Simulation summary

Ba4Pt3Si in Amm2 by r2SCAN meta-GGA → unit cell volume (Z = 2) 499.5 Å³, volume per atom 31.22 Å³
hexagonal CuZr<sub>2</sub>N<sub>3</sub> in P6<sub>3</sub>/mcm by r2SCAN meta-GGA → unit cell volume 150.5 Å³, number of formula units Z 2